Simulation summary

Calculations on a (012)-oriented surface of Ta₂NiAs (P2₁/m, monoclinic) with the study of adsorption in HSE06 (starting from r2SCAN's structures) yield an energy of hydrogen adsorption with the Heyd–Scuseria–Ernzerhof (HSE06) functional of -1.109 eV.
With the study of adsorption in HSE06 (starting from r2SCAN's structures), we obtain for the (111) surface of TiPt2Cu (P4/mmm) an energy of hydrogen adsorption with the Heyd–Scuseria–Ernzerhof (HSE06) functional of -0.57 eV, a CO adsorption energy (HSE06) of -1.179 eV and a HSE06 adsorption energy difference E_ads(H) − E_ads(CO) of 0.61 eV.
Calculations on a (110)-oriented surface of Ta₂MoRe (Fm3̄m, cubic) with the study of adsorption in HSE06 (starting from r2SCAN's structures) yield an energy of hydrogen adsorption with the Heyd–Scuseria–Ernzerhof (HSE06) functional of -1.164 eV.